[HSE06+SOC] LaBO3 in Pnma, holes: maximum power factor divided by relaxation time at 300 K = 22 ×10¹⁰ W/(m K² s), maximum power factor divided by relaxation time at 600 K = 33 ×10¹⁰ W/(m K² s), maximum power factor divided by relaxation time at 900 K = 40 ×10¹⁰ W/(m K² s)
[r²SCAN+SOC] orthorhombic Cd4OS3 in Pmn21, No. 31, holes (remark: The undoped crystal's own electrons and holes change the coefficient by 10 μV/K or more up to 10¹⁸ per cm³ at 900 K, and the second set's often at heavier doping and lower temperature too. Those values hang on the gap, and on giving electrons and holes the same relaxation time. r2SCAN usually makes a gap too narrow. HSE06 gives these bands a gap of 1.77 eV): maximum power factor divided by relaxation time at 300 K = 11 ×10¹⁰ W/(m K² s), maximum power factor divided by relaxation time at 600 K = 29 ×10¹⁰ W/(m K² s), maximum power factor divided by relaxation time at 900 K = 43 ×10¹⁰ W/(m K² s)